At the r2SCAN level, Co2Ni6Ir (space group C2/m) shows a unit cell volume of 200.0 Å³, a number of atoms in the cell of 18 and a volume per atom of 11.11 Å³.
According to r2SCAN, AgCrO2 (space group C2/m) has a unit cell volume of 95.14 Å³ and a number of formula units Z of 2.
According to PBEsol, Cd3PSb (space group Pmm2) has a unit cell volume (5 atoms) of 131.0 Å³.
According to PBEsol, Sc2BiO4I (space group P4/mmm) has a unit cell volume of 151.1 Å³ and a number of atoms in the cell of 8.
According to r2SCAN, SrYAuS3 (space group Cmcm) has a unit cell volume (Z = 4) of 549.2 Å³.
According to PET-OMAD-S (machine-learned potential), WTi4C5 (space group R-3m) has a unit cell volume (hexagonal axes) of 298.1 Å³, a number of atoms in the cell of 30 and a volume per atom of 9.935 Å³.
According to r2SCAN, Zr4Ta (space group P-1) has a unit cell volume of 110.3 Å³, a number of formula units Z of 1 and a volume per atom of 22.06 Å³.
At the HSEsol level, Rb2SeCl6 (space group Fm-3m) shows a unit cell volume (36 atoms) of 987.8 Å³.